Computed values

Compound, Space group, System, Method, Remark, Result
Al₃Ga₄, #12, -, r2SCAN meta-GGA, -, Ga 4s contribution to N(EF) in states per eV per Ga atom 0.096; Ga 4p contribution to N(EF) in states per eV per Ga atom 0.25; Al 3p contribution to N(EF) in states per eV per Al atom 0.22
InNaSe₂, #166, -, HSE06 + spin-orbit coupling, -, "S (undoped, 900 K) -515 μV/K"
TaNb2Cr2N5, Imm2, at 10 GPa, HSE06 hybrid DFT, -, mean atomic volume 9.6 A^3/atom
ReCaRa₂O₆, #225, -, r2SCAN meta-GGA, -, reflectivity at 450 nm 17 %; reflectivity at 550 nm 14 %; reflectivity at 633 nm 12 %; reflectivity at 650 nm 12 %
ZnCuLaMg (110) surface, #216, t_film = 4.9 Å, vdW-DF, -, density of states N(E) averaged over approximately EF ± 0.2 eV 0.802 states/eV per atom
ScCuSrTe₂Se, #63, absolute temperature 300 K, r2SCAN+rVV10, -, lattice thermal conductivity along the a axis within a single 100 nm grain 2.5 W/m-K; lattice thermal conductivity along the b axis within a single 100 nm grain 1.1 W/m-K; c-axis κph within one 100 nm crystallite 1.7 W/m-K
tetragonal CuInS₂(110) covered by orthorhombic Ca₃VN₃(001), -, -, r2SCAN+rVV10 with HSE06 band edges, -, VBO (Ca₃VN₃ − CuInS₂) -0.0927 eV; CBO (Ca₃VN₃ − CuInS₂) 0.626 eV
Ir₄MgBa₂Ge₄, #63, -, r2SCAN meta-GGA, -, ρλ product along the least favorable axis 170 ×10⁻¹⁶ Ω m²
Ba3MnN3, P63/m, -, r2SCAN meta-GGA, -, mean atomic volume 22.8 A^3/atom
C12H7CuN6O2, P21, -, r2SCAN+rVV10 shifted to the HSE06 gap, -, calculated offset of the absorption onset above the band gap 0.12 eV; direct-transition absorption onset at α = 10 × 10⁴ cm⁻¹ 2.47 eV; absorption coefficient at 589 nm from direct transitions 0.00 per μm; η_max of an ideal 0.5 μm thick solar cell (direct transitions only) 12.3 %
IrNaGe, #129, -, r2SCAN meta-GGA, -, bulk modulus K 59 GPa
defect chalcopyrite Ga₂CoS₄, -, -, r2SCAN meta-GGA, -, ⟨V_Bader⟩(Co) 13.0 Å^3; ⟨V_Bader⟩(Ga) 12.5 Å^3; ⟨V_Bader⟩(S) 26.7 Å^3
Ba2NiPt, R3m, -, r2SCAN+rVV10, "metallic, and in good metals electrons carry most of the heat", "ratio of bulk modulus to shear modulus 3.55; vl 2.30 km s⁻¹; transverse sound velocity 1.04 km s⁻¹; mean acoustic wave velocity 1.17 km s⁻¹; Debye temperature θD 107 K; κL,min 0.23 W/m-K"
Ag₆Te₂Se, #12, -, r2SCAN + spin-orbit coupling, "The undoped crystal's own electrons and holes change the coefficient by 10 μV/K or more up to 10¹⁹ per cm³ at 300 K, up to 10²⁰ at 600 K and up to 10²⁰ at 900 K, and the second set's often at heavier doping and lower temperature too. Those values, of which some even have their sign reversed, hang on the gap, and on giving electrons and holes the same relaxation time. r2SCAN usually makes a gap too narrow. HSE06 gives these bands a gap of 0.07 eV", intrinsic σ/τ at room temperature 0.41 ×10¹⁸ per Ω m s; intrinsic σ/τ at 600 K 1.8 ×10¹⁸ per Ω m s; intrinsic σ/τ at 900 K 3.8 ×10¹⁸ per Ω m s
ZnCs₃H₅, #140, "interstitial copper atom (Cuᵢ), optimal growth conditions for forming the defect", r2SCAN with HSE06 band edges, -, energy of formation for net charge +1 with the electron chemical potential at the VBM -0.46 eV; energy of formation for net charge 0 with the electron chemical potential at the VBM 2.40 eV; energy of formation for net charge -1 with the electron chemical potential at the VBM 5.60 eV
"amorphous Si₂₇C₂₄N₅H₄₄ (at.%, density 2.142 g/cm³)", -, -, r2SCAN with HSE06's shift, a learned potential made the glass; this method failed a lab check: refractive index, index of refraction at 633 nm 2.156